Simulation summary

1. AgCrO3F (C2/m, #12), free-standing 2D crystal, 2-layer stack: r2SCAN+D3(BJ) cleavage energy Ecl 0.6 J/m²
2. Sr2PbMnCl8 (P2/m): r2SCAN+U+rVV10 hole effective mass at 20° from the normal to the ab plane 6.2 m0, m*h,b 13 m0, mh at 20° to [100] 21 m0